Calculated properties

According to r²SCAN+rVV10, Sc2Se3 (Immm) has a density of 4.51 g/cm³ and a cohesive energy of 5.25 eV/atom. Experiment gives Sc2Se3 (Fddd) a cohesive energy of 4.91 eV per atom (heats of formation). Experiment gives Sc2Se3 (Sc2S3 type, orthorhombic, Fddd) a density of 4.55 g/cm³ (298 K).